Simulation summary

## KPaO3 in Pm-3m
r²SCAN+rVV10 results
conventional cell volume (Z = 1): 82.05 Å³
volume per atom: 16.41 Å³

## Fe3ScO6 in Pna2_1
r²SCAN+U results
unit cell volume: 445.2 Å³
number of atoms in the cell: 40
volume per atom: 11.13 Å³

## Ni5GeTe2 in I4/mmm
r²SCAN+rVV10 results
unit-cell volume: 254.7 Å³
number of atoms in the cell: 16
volume per atom: 15.92 Å³

## CdGeP2 in R3m
DFT-PBEsol results
cell volume V (hexagonal axes, 12 atoms): 273.6 Å³

## MoRh2 in Cmcm
HISS+SOC results
volume of the conventional unit cell (12 atoms): 165.4 Å³
volume per atom: 13.78 Å³

## TiRu in Pnma
r²SCAN+rVV10 results
unit cell volume: 117.8 Å³
number of atoms in the cell: 8

## ZrAuAg2 in Pmm2
MS2 results
cell volume: 72.66 Å³
number of atoms in the cell: 4
volume per atom: 18.16 Å³

## NbMoW2 in P4/mmm
PET-MAD-S 1.6 (machine-learned potential) results
volume of the conventional unit cell: 65.53 Å³
number of formula units Z: 1

## Cs2Np2(PO4)F7 in P2_1/c
r²SCAN+U results
cell volume (64 atoms): 1054 Å³
volume per atom: 16.47 Å³

## La4GeSbTe2 in P2/m
r²SCAN+rVV10 results
unit cell volume: 267.4 Å³
number of formula units Z: 1

## hexagonal cadmium selenide
DFT-PBE results
unit cell volume: 120.3 Å³
number of atoms in the cell: 4
volume per atom: 30.07 Å³

## TiAl2Ge in I4/mmm
DFT (r2SCAN) results
unit cell volume (8 atoms): 123.8 Å³
volume per atom: 15.48 Å³

## Ir2Be2Zn in P4/mbm
DFT (r2SCAN) results
unit cell volume: 112.8 Å³
number of formula units Z: 2

## W3Ru2Ni in P4/mmm
DFT (r2SCAN) results
unit cell volume: 85.30 Å³
number of atoms in the cell: 6
volume per atom: 14.22 Å³

## La2IrPdAs2O2 in P-4m2
DFT (r2SCAN) results
unit cell volume (Z = 1): 148.5 Å³

## SnSeS in Pmn2_1
r²SCAN+rVV10 results
unit-cell volume (12 atoms): 298.3 Å³
volume per atom: 24.86 Å³